Simulation summary

Q: What does DFT-PBE give for ordered ZnSe0.5Te0.5 (P3m1)?
A: The unit cell volume (4 atoms) is 105.8 Å³.

Task: estimate the PET-OMat-S (machine-learned potential) result for La2Cu2GeZn (P-6m2).
Answer: unit cell volume 133.3 Å³ and number of formula units Z 1

Task: estimate the hybrid DFT (HSE06) result for Pd2CoNiSb8 (P-1).
Answer: unit cell volume 255.6 Å³ and number of formula units Z 1

Task: estimate the r2SCANh result for PdSiSe (Pca2_1).
Answer: unit cell volume (Z = 4) 212.2 Å³

Q: What does r2SCAN+U give for triplite LiFe(SO4)F?
A: The unit cell volume (64 atoms) is 704.0 Å³.

Task: estimate the vdW-DF result for Li4MgZnSiGeO8 (Pm).
Answer: unit cell volume 180.7 Å³, number of formula units Z 1 and volume per atom 11.30 Å³

Q: What does DFT-PBEsol give for MnBiO3 (Pm-3m)?
A: The unit cell volume is 56.86 Å³ and the number of atoms in the cell is 5.

Q: What does DFT (r2SCAN) give for RbPbIrH6 (P3m1)?
A: The unit cell volume is 129.2 Å³ and the number of formula units Z is 1.

Q: What does DFT (r2SCAN) give for La4RhPt (C2/c)?
A: The unit cell volume is 761.3 Å³, the number of atoms in the cell is 24 and the volume per atom is 31.72 Å³.

Task: estimate the EAM (force field) result for FeCoPd2 (I4/mmm).
Answer: unit cell volume 106.0 Å³, number of atoms in the cell 8 and volume per atom 13.25 Å³

Task: estimate the HSEsol result for BiScO3 (R3c).
Answer: unit cell volume (hexagonal axes, Z = 6) 402.9 Å³

Task: estimate the MACE-MPA-0 (machine-learned potential) result for Sr2AlInBi4 (Pmma).
Answer: unit cell volume 497.8 Å³ and number of atoms in the cell 16

Task: estimate the hybrid DFT (HSE06) result for ordered In0.25Al0.75P0.75As0.25 (Pm).
Answer: unit cell volume 177.9 Å³ and number of atoms in the cell 8

Task: estimate the DFT (r2SCAN) result for Mn5Al2B2 (Cmce).
Answer: unit cell volume 410.8 Å³ and number of formula units Z 4

Task: estimate the DFT (LDA) result for AlBNP (Pmc2_1).
Answer: unit cell volume 90.41 Å³ and number of formula units Z 2

Q: What does DFT (r2SCAN) give for Ti5ReOs4 (R-3m)?
A: The unit cell volume (hexagonal axes) is 439.8 Å³ and the number of formula units Z is 3.

Task: estimate the DFT (r2SCAN) result for BiTe3 (P4/mmm).
Answer: unit cell volume 132.5 Å³, number of atoms in the cell 4 and volume per atom 33.13 Å³

Task: estimate the r2SCAN+rVV10 result for Cs4ZnSe3 (P-1).
Answer: unit cell volume 665.3 Å³, number of atoms in the cell 16 and volume per atom 41.58 Å³

Q: What does DFT (r2SCAN) give for Ca5Ga2P4 (Cmce)?
A: The unit cell volume is 1198 Å³ and the number of atoms in the cell is 44.

Q: What does DFT-PBE give for Cs5AuTe2 (Cmcm)?
A: The unit cell volume is 2490 Å³, the number of atoms in the cell is 32 and the volume per atom is 77.80 Å³.

Task: estimate the PET-MAD-S 1.6 (machine-learned potential) result for WSO6 (R-3).
Answer: unit cell volume (hexagonal axes) 238.1 Å³ and number of formula units Z 3

Task: estimate the DFT (LDA) result for GaAl2As3 (I-4m2).
Answer: unit cell volume (Z = 2) 268.4 Å³

Task: estimate the MACE-MPA-0 (machine-learned potential) result for Y2PTe2Se (P-3m1).
Answer: unit cell volume 154.5 Å³, number of atoms in the cell 6 and volume per atom 25.76 Å³

Q: What does DFT-PBEsol give for Ca2NiRhH5 (P4/mmm)?
A: The unit cell volume is 89.01 Å³ and the number of formula units Z is 1.

Task: estimate the DFT (r2SCAN) result for Ti4Ni2Zn5 (P2/m).
Answer: unit cell volume (Z = 1) 159.1 Å³ and volume per atom 14.46 Å³

Q: What does r2SCAN+U give for Ba2ScSbO6 (Fm-3m)?
A: The unit cell volume (40 atoms) is 555.6 Å³.

Task: estimate the HSE12s result for EuPtAl2 (R-3m).
Answer: unit cell volume (hexagonal axes, 12 atoms) 270.8 Å³

Task: estimate the DFT (LDA) result for ScY2AlN4 (P-42m).
Answer: unit cell volume (8 atoms) 115.4 Å³ and volume per atom 14.43 Å³

Task: estimate the PET-OMAD-S (machine-learned potential) result for Ga5NP3As (Imm2).
Answer: unit cell volume 370.1 Å³ and number of atoms in the cell 20

Task: estimate the DFT (r2SCAN) result for CuGeNO (Pmc2_1).
Answer: unit cell volume 105.4 Å³ and number of formula units Z 2

Task: estimate the DFT (r2SCAN) result for HfGe2N4 (R-3m).
Answer: unit cell volume (hexagonal axes) 254.5 Å³ and number of atoms in the cell 21

Task: estimate the DFT (r2SCAN) result for MgZn2Se2S (P3m1).
Answer: unit cell volume 136.6 Å³ and number of formula units Z 1